Simulation summary

TiAl3 (P63/mmc) was studied in PBEsol+DMFT, where its γel equals 6.520 mJ/(mol K²). Within PBEsol+DMFT, FeCr2S4 (C2/m) (-2.4% biaxial strain in the (001) plane) is found to have a γel of 16.667 mJ/(mol K²). TlPbZrTaO6 (Aem2) (element: Zr) was studied in harmonic phonons in HSE06 (as a correction to r2SCAN's), where its HSE06 ratio of the top to the bottom of the first phonon gap (1 if gapless) equals 1.14, its HSE06 zero-point energy equals 52.1 meV atom⁻¹, its phonon entropy at 298 K calculated with the HSE06 hybrid functional equals 275 J/(mol K), its isochoric phonon heat capacity at 298 K (harmonic, HSE06 hybrid functional) equals 207 J/(mol K), its mean vibration frequency ⟨ω⟩ of zirconium atoms at the HSE06 level equals 214 cm⁻¹ and its average Zr force constant calculated with the HSE06 hybrid functional equals 298 N/m. CaY2Ge2 (P4/mbm) was studied in r²SCAN, where its energy above the convex hull equals 88 meV atom⁻¹, its E_coh per atom equals 4.45 eV atom⁻¹, its DOS at the Fermi level equals 0.30 per eV per atom, its unrenormalized Sommerfeld coefficient γ0 equals 3.50 mJ/(mol K²) and its crystal density equals 4.88 g/cm3. VO2 (Pnnm) (on the lattice of MnO2) was studied in PBEsol+DMFT, where its γel equals 19.752 mJ/(mol K²). Within r²SCAN, Ca4GeN4 (P21/c) is found to have a phonon entropy at 50 K of 8.1 J/(mol K), a phonon entropy at 100 K of 40.5 J/(mol K), a phonon entropy at 200 K of 117.9 J/(mol K), a phonon entropy at 298 K of 183.6 J/(mol K), a phonon entropy at 600 K of 323.1 J/(mol K) and a phonon entropy at 1000 K of 432.9 J/(mol K). Within r²SCAN, FePt2Sn4 (R-3m) is found to have an energy above the convex hull of 51 meV atom⁻¹, an E_coh per atom of 4.48 eV atom⁻¹, a DOS at the Fermi level of 0.41 per eV per atom, an unrenormalized Sommerfeld coefficient γ0 of 6.72 mJ/(mol K²), a crystal density of 10.42 g/cm3 and a formation enthalpy with spin-orbit coupling of -0.309 eV atom⁻¹. Ti2Ni2GaSb (I-42d) was studied in r²SCAN, where its constant-volume heat capacity (Cv, 50 K) equals 23.4 J/(mol K), its constant-volume heat capacity (Cv, 100 K) equals 76.8 J/(mol K), its constant-volume heat capacity (Cv, 200 K) equals 123.6 J/(mol K), its constant-volume heat capacity (Cv, 298 K) equals 136.8 J/(mol K), its constant-volume heat capacity (Cv, 600 K) equals 146.4 J/(mol K) and its constant-volume heat capacity (Cv, 1000 K) equals 148.2 J/(mol K). YNi2C2 (Fddd) was studied in PBEsol+DMFT, where its γel equals 6.570 mJ/(mol K²). CaAs2O6 (P-31m) was studied in r2SCAN, harmonic, where its r2SCAN ratio of the top to the bottom of the first phonon gap (1 if gapless) equals 1, its vibrational zero-point energy at the r²SCAN level equals 81.2 meV atom⁻¹ and its S_vib(298 K, r2SCAN) equals 134.1 J/(mol K). ordered Hf0.2Zr0.6Ti0.2 (Cmcm) was studied in r²SCAN, where its energy above the convex hull equals 76 meV atom⁻¹, its E_coh per atom equals 5.57 eV atom⁻¹, its DOS at the Fermi level equals 1.05 per eV per atom, its unrenormalized Sommerfeld coefficient γ0 equals 2.47 mJ/(mol K²), its crystal density equals 7.59 g/cm3 and its formation enthalpy with spin-orbit coupling equals 0.055 eV atom⁻¹. Within r2SCAN+rVV10, amorphous In41Sn23Zn22W14 oxide (remark: a learned potential made the glass) is found to have a phonon entropy at 300 K of 2.62 k_B per atom and a ZPE of 64.8 meV atom⁻¹. Ta2Co (I4/mcm) was studied in PBEsol+DMFT, where its γel equals 5.943 mJ/(mol K²). In2SbAs (I-42d) was studied in r2SCAN+rVV10, harmonic, where its r2SCAN ratio of the top to the bottom of the first phonon gap (1 if gapless) equals 1.1, its vibrational zero-point energy at the r²SCAN level equals 24.5 meV atom⁻¹ and its S_vib(298 K, r2SCAN) equals 164.4 J/(mol K). CoRhAl6 (R3m) was studied in PBEsol+DMFT, where its γel equals 23.784 mJ/(mol K²). YNiSi (Pnma) was studied in r²SCAN, where its constant-volume heat capacity (Cv, 50 K) equals 16.8 J/(mol K), its constant-volume heat capacity (Cv, 100 K) equals 42.6 J/(mol K), its constant-volume heat capacity (Cv, 200 K) equals 63.3 J/(mol K), its constant-volume heat capacity (Cv, 298 K) equals 69.0 J/(mol K), its constant-volume heat capacity (Cv, 600 K) equals 73.2 J/(mol K) and its constant-volume heat capacity (Cv, 1000 K) equals 74.4 J/(mol K).